r2SCAN predicts that intermetallic CaIrIn$_3$Ga (Pmma, #51) has a ħω_p (intraband, unscreened) of 3.42 eV, a smallest principal value of unscreened ħω_p of 2.63 eV, a lowest plasmon excitation energy of 12.95 eV, a solar absorptivity of the opaque material of 43 %, a luminous transmittance T$_{lum}$ for a 10 nm thin film of 16 % and a hyperbolic bandwidth of 0.00 eV.

r²SCAN+rVV10 predicts that SrBiO$_3$ (011)/ScAl$_3$C$_3$ (0001) has a work of separation of 3.20 J m-2 and a closest atomic contact across the interface of 1.98 angstrom.

r²SCAN with spin–orbit coupling gives electrons in ordered ZnTe$_{0.25}$Se$_{0.75}$ (R3m, #160) a peak relaxation-time-normalized power factor at room temperature of 1.4 ×10¹⁰ W/(m K² s), a peak relaxation-time-normalized power factor at 600 K of 3.8 ×10¹⁰ W/(m K² s) and a peak relaxation-time-normalized power factor at 900 K of 6.9 ×10¹⁰ W/(m K² s).

r²SCAN+rVV10 predicts that LiDyTe$_2$ (lithium dysprosium telluride) (R$\bar{3}$m, #166) has a volume of 28.2 A^3/atom.

r²SCAN+rVV10 predicts that C7H13CoN6 (P21/m) has an E above hull of 139 meV atom⁻¹, a cohesive energy of the solid of 4.48 eV atom⁻¹ and a density of 1.55 g/cm3.

r2SCAN gives intermetallic BaPdPt$_2$In$_4$ (R$\bar{3}$m, #166) a density of states at the Fermi level of 0.32 per eV per atom.

r2SCAN predicts that SrRhAl6 (P4/mmm) has an interband ε$_2$ at 0.5 eV of 67, an interband ε$_2$ at 0.75 eV of 43, an interband ε$_2$ at 1 eV of 34, an interband ε$_2$ at 1.25 eV of 19, an interband ε$_2$ at 1.5 eV of 16 and an interband ε$_2$ at 2 eV of 14.

r²SCAN+rVV10 with HSE06 band edges gives Cr on Mo's site in 2H-MoS2 (P63/mmc) a ZPL energy for hole capture by the -1 charge state of 1.10 eV, a lattice relaxation energy for hole capture by the -1 charge state of 0.14 eV, an avg. phonon energy (h⁺ capture at q = -1) of 31 meV, a lower-bound Huang-Rhys factor for capture of a hole by the defect with charge -1 of 4.6, a classical barrier for nonradiative hole capture in charge state -1 of 1.58 eV and an emission peak energy for radiative hole capture in charge state -1 of 0.95 eV.

r²SCAN with HSE06 band edges gives C on the Si site in beta-Si$_3$N$_4$ a ZPL energy for hole capture by the -1 charge state of 4.22 eV, a lattice relaxation energy for hole capture by the -1 charge state of 1.43 eV, an avg. phonon energy (h⁺ capture at q = -1) of 66 meV, a lower-bound Huang-Rhys factor for capture of a hole by the defect with charge -1 of 21.6, a classical barrier for nonradiative hole capture in charge state -1 of 1.36 eV and an emission peak energy for radiative hole capture in charge state -1 of 2.79 eV.

HSE06 gives tetragonal TlSe (I4/mcm) a lattice parameter a of 8.182 angstrom and a unit-cell parameter c of 7.072 angstrom. Experimentally, TlSe (I4/mcm) has a = 8.036, c = 7.014 Å (TlSe type (tI16)).

r2SCAN gives ScPt on diamond(001) an interface energy of 3.20 J m-2.

r²SCAN+rVV10 with HSE06 band edges gives a vanadium self-interstitial in V$_2$O$_5$ (vanadium oxide) (Pnma, #62) (in equilibrium with the host's decomposition products) (remark: further charges may be stable) a defect formation energy at the valence band maximum (q = +5) of -9.62 eV, a defect formation energy at the valence band maximum (q = +4) of -7.86 eV, a defect formation energy at the valence band maximum (q = +2) of -3.18 eV and a defect formation energy at the valence band maximum (q = +1) of -0.27 eV.